Computed values

## HfInSbO6 in P-31c, at 600 K
r²SCAN results
median mean free path Λ of thermal energy carriers: 33 nm
median group velocity vg of the heat carriers: 2.8 km/s
median τ of heat-carrying phonons: 7.9 ps

## Sr3Al2As4 in C2/c
r2SCAN+rVV10 results
K0: 51 GPa

## Sn4As3 on AlN(0001)
r²SCAN results
areal energy density of the interface: 1.53 J/m2

## B1 PbTe, V_{Pb}, in the growth that favours it most
r2SCAN+rVV10 with HSE06 band edges results
remark: further charges may be stable
formation energy ΔEf with the Fermi level at the center of the bandgap: 0.04 eV

## In4Rh2Ti5 in Pbam
r²SCAN results
ε2^inter(3 eV): 14
ε2^inter(5 eV): 13

## PtPb4S4Se in R-3m
r²SCAN results
lowest ω_opt(Γ) (< 0 if imaginary): 23.28 1/cm

## alluaudite-type NaCu4As3O12
HSE06 results
maximum absolute local magnetic moment on Cu (atomic-sphere integration): 0.78 Bohr magnetons

## CdSe(0001) with a Be overlayer
r²SCAN results
areal energy density of the interface: 1.28 J/m2

## Al3Co6MoHf2 in P4/mmm
PBEsol+DMFT results
maximum dynamically screened moment of a d shell in the paramagnetic state: 0.668 Bohr magnetons
maximum equal-time d-shell moment: 1.804 Bohr magnetons
quasiparticle mass renormalisation: 1.728

## DyMgAg in P-62m
r²SCAN results
mean Dy Bader volume: 20.4 Å³
mean Mg Bader volume: 9.2 Å³
mean Ag Bader volume: 40.0 Å³

## Fr3AgF4 in Immm
r²SCAN results
calculated band gap Eg: 2.4 eV

## ZnLiAsS4 in I-4
r²SCAN results
distance to the convex hull: 41 meV/atom
E_coh: 3.18 eV per atom
density: 2.93 g/cm^3

## OsWV2 in Fm-3m
r²SCAN results
ε2^inter(3 eV): 27
ε2^inter(5 eV): 20

## FeCu3Se4 in Pmn2_1
r²SCAN results
remark: metallic, and in good metals electrons carry most of the heat
ratio of bulk modulus to shear modulus: 4.10
longitudinal elastic wave velocity (vl): 4.08 km/s
sound velocity vT (shear mode): 1.75 km/s
vm: 1.98 km/s
Debye temperature θD: 215 K
minimum phonon thermal conductivity: 0.56 W/(m·K)

## Cu6Pt2Pd3 in R-3m
r²SCAN results
remark: metallic, and in good metals electrons carry most of the heat
ratio of bulk modulus to shear modulus: 2.70
longitudinal elastic wave velocity (vl): 4.78 km/s
sound velocity vT (shear mode): 2.38 km/s
vm: 2.67 km/s
Debye temperature θD: 336 K
minimum phonon thermal conductivity: 0.94 W/(m·K)

## Pm-3n Nb3Au(110) on R-3c LaAlO3(11-20)
r2SCAN+rVV10 results
smallest cross-interface atomic separation: 2.04 Å
interfacial dipole: 0.90 eV

## Al2SnB2O6F2 in I4_1/amd
r²SCAN results
remark: without LO-TO splitting
ω_max(Γ): 1483 1/cm

## Pb2GeBr6 in P-31m
HSE06 results
calculated minimum direct band gap: 2.96 eV
calculated band gap with SOC: 2.61 eV
calculated smallest direct gap including spin–orbit coupling (SOC): 2.61 eV

## chlorine in an interstitial site at the interface of a NiSi2(111) film on Si(111) with type-B orientation, 1.95×10¹⁴ per cm²
HSE06 results
remark: another sort of site lies lower; an idealized interface; the same calculation in r2SCAN failed its lab check
ΦBn: 0.25 eV
p-type Schottky barrier height: 0.90 eV

## IrRhNiTa in Pmmm
r²SCAN results
magnitude of the spin contribution to the nickel magnetic moment in the presence of SOC: 0.47 Bohr magnetons
magnitude of the spin contribution to the rhodium magnetic moment in the presence of SOC: 0.22 Bohr magnetons
magnitude of the spin contribution to the iridium magnetic moment in the presence of SOC: 0.16 Bohr magnetons
net μ_spin (SOC): 0.68 μB per formula unit

## Ni2AuZn3 in P4/mmm
r²SCAN results
reflectance at 450 nm: 41 %
reflectance at 550 nm: 53 %
reflectance at 633 nm: 64 %
reflectance at 650 nm: 66 %

## MgCN2 in R-3m, -1.6% uniaxial strain along [11-20]
PBEsol results
E_strain: 1.177 meV/atom
uniaxial stress σ (positive in tension): -2.026 GPa

## Zn3Au in Pm-3n
r²SCAN results
shear elastic modulus: 33 GPa
Young's modulus (Y): 89 GPa

## C8H10Cl2N6Zn in C2/c
r2SCAN+rVV10 shifted to the HSE06 gap results
n(0): 1.77
high-frequency relative permittivity: 3.12
refractive index at a wavelength of 589 nm: 1.81
long-wavelength refractive-index anisotropy: 0.294
birefringence at 589 nm: 0.323
Abbe value: 24